Computed values

crystal, space group, method, plasma energy [eV], square root of the mean-square Fermi velocity [×10⁵ m/s], ρλ [×10⁻¹⁶ Ω m²], lowest plasma frequency ωp [eV], maximum Drude plasma frequency [eV], resistivity scaling figure of merit ρλ for the best axis [×10⁻¹⁶ Ω m²]
ScRu2Si, Cmcm, r2SCAN, 4.22, 4.74, 13.8, 2.34, 6.38, 6.62
Zr5VFe4, P4/mmm, r2SCAN, 2.96, 3.50, 22.8, 1.93, 3.35, 18.2
MnGe, P6/mmm, r2SCAN, 4.50, 6.24, 16.6, 3.23, 6.32, 9.87
Ba2Pt4In3Bi, P-4m2, r2SCAN, 3.74, 6.09, 22.0, 1.93, 4.38, 16.2
ordered Hf0.5Ti1.5Zn, P4/mmm, r2SCAN, 3.16, 2.76, 15.7, 1.66, 3.69, 12.0
Sc6MoSb2, P-62m, r2SCAN, 1.12, 1.76, 75.2, 0.87, 1.23, 63.0
CaRh6Sn3Si, P-6m2, r2SCAN, 3.03, 3.17, 20.6, 2.95, 3.07, 18.8
WO2, P42/mnm, r2SCAN+U, 1.36, 4.03, 110, 0.94, 1.52, 87.9